DFT results

With HSE, we obtain for the (V_Ga + Sn_Ga) complex in ZnGaInO4 (P2/m) (an ordered alloy) (remark: shallow levels aren't counted) a lower limit of the stable charge-state range of -2 e.
Calculations on the (Sc_Hf + Mg_Hf) complex in baddeleyite-type HfO2 with HSE (remark: shallow levels aren't counted) yield a lower limit of the stable charge-state range of -3 e.
Calculations on Cl on S's site next to interstitial H in zinc-blende ZnS (F-43m) with HSE (remark: shallow levels aren't counted) yield a lower limit of the stable charge-state range of 0 e.